DFT results

OFR2 gives Fe4 Ta4 Ti1 V3 (P2/m) a conventional cell volume (Z = 1) of 164.5 Å³.

PET-OMAD-S (machine-learned potential) gives Ca2 In1 Ir2 (P4/mbm) a conventional cell volume of 213.7 Å³ and a number of atoms in the cell of 10.

GGA-PBEsol gives As2 Co1 Ta1 (Pnma) a conventional cell volume of 251.8 Å³ and a number of atoms in the cell of 16.

r2SCAN+rVV10 gives Se2 Te1 Zr1 (P2_1/m) a conventional cell volume of 242.6 Å³ and a number of atoms in the cell of 8.

r²SCAN predicts that Ba1 Cu2 Ge1 S4 (P3_121) has a conventional cell volume (Z = 3) of 523.0 Å³.

LDA gives Cd2Hg2STe3 (P3m1) a conventional cell volume of 250.8 Å³ and a number of formula units Z of 1.

r²SCAN predicts that Ac4 Cu4 O4 S3 Se1 (I4mm) has a conventional cell volume (Z = 2) of 591.9 Å³ and a volume per atom of 18.50 Å³.

PBE+U predicts that Ag2 As1 O6 V1 (P-1) has a conventional cell volume of 281.0 Å³ and a number of atoms in the cell of 20.

MACE-MPA-0 (machine-learned potential) gives C5 Ge3 Si4 Sn4 (Pm) a conventional cell volume of 276.2 Å³ and a number of atoms in the cell of 16.

r2SCAN+rVV10 gives Al1 Be1 In1 S4 (I-4) a conventional cell volume (Z = 2) of 289.3 Å³.

r²SCAN gives Al3 N2 P1 (Cmc2_1) a conventional cell volume (Z = 4) of 311.2 Å³ and a volume per atom of 12.97 Å³.

PET-OMat-S (machine-learned potential) predicts that Cu1 Rh2 Ti3 (P4/mmm) has a conventional cell volume of 88.95 Å³, a number of formula units Z of 1 and a volume per atom of 14.83 Å³.

GGA-PBEsol predicts that SnGe7 (P-43m) has a conventional cell volume of 194.8 Å³ and a number of formula units Z of 1.

GGA-PBEsol gives Ta11RuSi24 (C2) a conventional cell volume of 1019 Å³ and a number of atoms in the cell of 72.

r²SCAN predicts that O2 Si1 (Ama2) has a conventional cell volume (Z = 8) of 364.3 Å³ and a volume per atom of 15.18 Å³.

MACE-MPA-0 (machine-learned potential) gives C1 Ge2 Si1 (Pmn2_1) (remark: doubtful: it relaxed to a cell whose proportions differ from the given one's by over 8%) a conventional cell volume of 128.8 Å³ and a number of formula units Z of 2.

SevenNet-0+D3(BJ) (machine-learned potential) predicts that Ag2 Mg1 Se4 Ti1 (I-4) has a conventional cell volume of 414.1 Å³, a number of atoms in the cell of 16 and a volume per atom of 25.88 Å³.

r²SCAN predicts that Pb3 S2 Te3 Zn2 (Imm2) has a conventional cell volume (20 atoms) of 679.6 Å³ and a volume per atom of 33.98 Å³.

AM05 predicts that Al1 Mo1 Ni1 Ti1 (Cmm2) has a conventional cell volume (24 atoms) of 330.7 Å³.

r²SCAN gives Lu1 Ru1 (Pm-3m) a conventional cell volume of 36.62 Å³, a number of formula units Z of 1 and a volume per atom of 18.31 Å³.

r²SCAN predicts that LiPbF3 (Pm-3m) has a conventional cell volume of 57.80 Å³, a number of atoms in the cell of 5 and a volume per atom of 11.56 Å³.

r²SCAN predicts that F4 Zr1 (P2_1/c) has a conventional cell volume (20 atoms) of 240.2 Å³.

r²SCAN predicts that Cu4 La3 O10 Sr1 (Pm) has a conventional cell volume (18 atoms) of 222.3 Å³.

r2SCAN+rVV10 predicts that O9 Pb1 Sr3 Ti2 (P-3m1) has a conventional cell volume of 191.9 Å³ and a number of formula units Z of 1.